With r2SCAN, we obtain for W3HfCs2O12 (space group #166) a cell volume V (hexagonal axes, Z = 3) of 849.4 Å³.
With r2SCAN, we obtain for V24Bi7AsO72 (space group #5) a cell volume V of 3187 Å³ and a number of atoms in the cell of 208.
With r2SCAN, we obtain for Tl3TaO4 (space group P63) a cell volume V (Z = 2) of 395.5 Å³.
With SevenNet-0 (machine-learned potential), we obtain for CsCN5O2 (space group #9) a cell volume V of 684.5 Å³ and a number of atoms in the cell of 36.
Calculations on cubic Laves phase lanthanum dialuminide (space group #227) with r²SCAN+rVV10 yield a cell volume V of 533.5 Å³, a number of formula units Z of 8 and a volume per atom of 22.23 Å³.
With PBE, we obtain for Hg2SeTe (space group P3m1) a cell volume V of 135.0 Å³ and a number of atoms in the cell of 4.
With r2SCAN, we obtain for Zn2Cd2SSe3 (space group #160) a cell volume V (hexagonal axes) of 596.1 Å³ and a number of formula units Z of 3.
With r2SCAN, we obtain for InCu3O2 (space group Cmce) a cell volume V of 380.4 Å³ and a number of formula units Z of 4.
With rSCAN, we obtain for Pt3Mn (space group #123) (remark: not the ground state) a cell volume V (Z = 1) of 60.31 Å³.
Calculations on AlMn4W (space group #216) with r2SCAN (remark: doubtful) yield a cell volume V of 296.7 Å³, a number of atoms in the cell of 24 and a volume per atom of 12.36 Å³.
Calculations on Nb7Ge (space group #123) with r2SCAN yield a cell volume V (Z = 1) of 142.3 Å³.
Calculations on Mn3Mo3B4 (space group #38) with r2SCAN yield a cell volume V (20 atoms) of 205.4 Å³.